orthorhombic FeCo2Pt3 (space group Cmmm) by DFT-r2SCAN → net moment 8.49 μB/formula unit
monoclinic VSnSe4 (space group P2/m) by BEEF-vdW (remark: another spin order may be lower) → net moment 0.91 μB/formula unit
Ru4SiPb (space group P-6m2) by DFT-PBE (remark: another spin order may be lower) → net moment 1.44 μB/formula unit
cubic MgErIr4 (space group F-43m) by DFT-r2SCAN (remark: another spin order may be lower) → net moment 2.96 μB/formula unit
AgZn (space group P4/mmm) by DFT-r2SCAN → net moment 0.00 μB/formula unit
cubic TaMo (space group Pm-3m) by r²SCAN+rVV10 → net moment 0.00 μB/formula unit
tetragonal CaMg30TiO32 (space group P4/mmm) by r²SCAN+U (remark: the magnetic order is undecided) → net moment 2.00 μB/formula unit
Ba2ThTiO6 (space group Fm-3m) by DFT-r2SCAN → net moment 0.00 μB/formula unit
hexagonal Ba4ZrTi2SnO12 (space group P6_3mc) by DFT-HSE06 → net moment 0.00 μB/formula unit
ScTi2Cr3 (space group P4/mmm) by rMS-RPBEl (remark: doubtful) → net moment 0.00 μB/formula unit
trigonal CsSc2AsS2 (space group P-3m1) by r²SCAN+rVV10 → net moment 0.00 μB/formula unit
Mn5Ru6Sb5 (space group I-4) by DFT-r2SCAN → net moment 0.00 μB/formula unit
cubic ThMo2 (space group Fd-3m) by DFT-PBEsol → net moment 0.00 μB/formula unit
monoclinic AgCrCl6 (space group C2/m) by r²SCAN+U+rVV10 → net moment 2.23 μB/formula unit
trigonal PbSnI6 (space group P-3m1) by r²SCAN+rVV10 → net moment 0.00 μB/formula unit
alpha-PbO2-type TiO2 by DFT-r2SCAN → net moment 0.00 μB/formula unit
hexagonal Bi2Si3O9 (space group P6_3/m) by DFT-r2SCAN → net moment 0.00 μB/formula unit
hexagonal HfTiW2C4 (space group P6_3mc) by DFT-r2SCAN → net moment 0.00 μB/formula unit
tetragonal CaMn2Ge2 (space group I4/mmm) by DFT-r2SCAN (remark: other calculations of this phase find no net moment) → net moment 4.93 μB/formula unit
Y2Mn3RuSi4 (space group P-4m2) by DFT-HSE06 → net moment 11.26 μB/formula unit
RuCo2Ni2RhAl6 (space group Pmm2) by TM (remark: another spin order may be lower) → net moment 1.12 μB/formula unit
tetragonal Mn2FeF6 (space group P4_2/mnm) by r²SCAN+U → net moment 0.00 μB/formula unit
CsRuIrAs2 (space group I-4m2) by DFT-r2SCAN → net moment 0.00 μB/formula unit
Mg2MnCdSeTe3 (space group Pm) by EV93 (remark: not the ground state) → net moment 5.00 μB/formula unit
tetragonal YCoC (space group P4_2/mmc) by DFT-r2SCAN → net moment 0.00 μB/formula unit
cubic K2Pb2S3 (space group I2_13) by DFT-r2SCAN → net moment 0.00 μB/formula unit
YSn2IF6 (space group R-3m) by DFT-HSE06 → net moment 0.00 μB/formula unit
monoclinic K3Yb(PO4)2 (space group C2/m) by DFT-r2SCAN → net moment 1.00 μB/formula unit
tetragonal RbCuFeTe2 (space group I-4m2) by DFT-PBEsol (remark: not the ground state) → net moment 3.53 μB/formula unit
tetragonal V4Mn5Ga (space group P4/mmm) by DFT-r2SCAN → net moment 0.00 μB/formula unit
hexagonal Ba2RhZn3 (space group P6_3/mmc) by DFT-r2SCAN → net moment 0.00 μB/formula unit
orthorhombic LaScSe3 (space group Pnma) by DFT-HSE06 → net moment 0.00 μB/formula unit